DFT results

YRhC2 (Amm2); DFT-PBEsol; lowest zone-center optical phonon frequency (negative if imaginary): 159.7 cm-1; electron-phonon coupling parameter: 0.278; mean free path of electrons at 300 K: 8.002 nm
BaV2F12 (C2); r2SCAN+rVV10 and r2SCAN; elastic modulus c11: 40.3 GPa; elastic modulus c12: 13.9 GPa; elastic modulus c13: 11.0 GPa; elastic modulus c22: 46.5 GPa; elastic modulus c23: 10.6 GPa; elastic modulus c33: 42.2 GPa